Simulation summary

Q: What does r2SCAN+U give for hexagonal F3NiTl?
A: The hole effective mass mh* in the (001) plane is 3.0 m_e and the hole eff. mass (c direction) is 7.9 m_e.

Q: What does r2SCAN+U give for VO2 (space group I4/m)?
A: The specific heat at constant volume at 298 K is 0.650 kJ/(kg K).